monoclinic Fe2Ni (space group C2/m) | r2SCAN meta-GGA | stiffness matrix element C11: 257 GPa | stiffness matrix element C12: 178 GPa | stiffness matrix element C13: 107 GPa | stiffness matrix element C22: 200 GPa | stiffness matrix element C23: 189 GPa | stiffness matrix element C33: 261 GPa
monoclinic BaSn6Bi2 (space group C2/m) | r2SCAN+rVV10 | stiffness matrix element C11: 61.5 GPa | stiffness matrix element C12: 25.2 GPa | stiffness matrix element C13: 15.8 GPa | stiffness matrix element C22: 71.6 GPa | stiffness matrix element C23: 25.2 GPa | stiffness matrix element C33: 54.5 GPa
hexagonal Zr2NbB6 (space group P6/mmm) | r2SCAN meta-GGA | stiffness matrix element C11: 577 GPa | stiffness matrix element C12: 79.2 GPa | stiffness matrix element C13: 151 GPa | stiffness matrix element C33: 419 GPa | stiffness matrix element C44: 247 GPa
orthorhombic Au4InSb3 (space group Cmmm) | r2SCAN meta-GGA | stiffness matrix element C44: 5.2 GPa | stiffness matrix element C55: 63.8 GPa | stiffness matrix element C66: 7.3 GPa
triclinic C28H34N4O2 (space group P-1) | r2SCAN+rVV10 | stiffness matrix element C45: 0.6 GPa | stiffness matrix element C46: 1.8 GPa | stiffness matrix element C56: 0.4 GPa
trigonal PtSeS (space group P3m1) | r2SCAN+rVV10 | stiffness matrix element C11: 195 GPa | stiffness matrix element C12: 60.1 GPa | stiffness matrix element C13: 29.5 GPa | stiffness matrix element C33: 25.2 GPa | stiffness matrix element C44: 26.8 GPa | stiffness matrix element C14: -16.9 GPa
Y5Zr4Co4 (space group I4/m) | r2SCAN meta-GGA | stiffness matrix element C11: 113 GPa | stiffness matrix element C12: 52.8 GPa | stiffness matrix element C13: 47.8 GPa | stiffness matrix element C33: 120 GPa | stiffness matrix element C44: 42.8 GPa | stiffness matrix element C66: 32.9 GPa
triclinic Fe3Zn2 (space group P-1) | r2SCAN meta-GGA | stiffness matrix element C24: 26.8 GPa | stiffness matrix element C25: -9.3 GPa | stiffness matrix element C26: 48.9 GPa | stiffness matrix element C34: -38.6 GPa | stiffness matrix element C35: -31.4 GPa | stiffness matrix element C36: -14.3 GPa
rhombohedral Sc4CoPd2Zn (space group R-3m) | r2SCAN meta-GGA | stiffness matrix element C11: 162 GPa | stiffness matrix element C12: 79.7 GPa | stiffness matrix element C13: 73.7 GPa | stiffness matrix element C33: 164 GPa | stiffness matrix element C44: 41.5 GPa | stiffness matrix element C14: -4.8 GPa
tetragonal Zr3In2Al (space group P4/mmm) | r2SCAN meta-GGA | stiffness matrix element C11: 173 GPa | stiffness matrix element C12: 64.2 GPa | stiffness matrix element C13: 73.5 GPa | stiffness matrix element C33: 160 GPa | stiffness matrix element C44: 85.8 GPa | stiffness matrix element C66: 36.2 GPa
orthorhombic Sc2Rh3Ir3 (space group Pmmm) | r2SCAN meta-GGA | stiffness matrix element C11: 322 GPa | stiffness matrix element C12: 197 GPa | stiffness matrix element C13: 184 GPa | stiffness matrix element C22: 313 GPa | stiffness matrix element C23: 190 GPa | stiffness matrix element C33: 327 GPa
La2ZnAl7 (space group P4mm) | r2SCAN meta-GGA | stiffness matrix element C11: 105 GPa | stiffness matrix element C12: 51.1 GPa | stiffness matrix element C13: 59.6 GPa | stiffness matrix element C33: 124 GPa | stiffness matrix element C44: 48.3 GPa | stiffness matrix element C66: 48.8 GPa